With r2SCAN, we obtain for La2AlSn2 in Immm a total spin moment (SOC included) of 0.59 μB per formula unit.
With r²SCAN shifted to the HSE06 gap, we obtain for K3LiPd2O6 in C2/m a n∞ of 2.32, an ε∞ of 5.40, an index of refraction at 589 nm of 2.48, a birefringence in the long-wavelength limit of 0.298, a birefringence Δn at 589 nm of 0.374 and an Abbe value of 9.8.
With r2SCAN, we obtain for AlAu6Mg5 in Immm a density of states at the Fermi energy including spin-orbit interaction of 0.27 per eV per atom.
Calculations on the Cu3Al (100)/rhombohedral CuAlO2 (01-12) interface with r²SCAN+rVV10 (remark: this method failed a lab check: work of separation) yield a work of separation W_sep of 0.97 J/m2.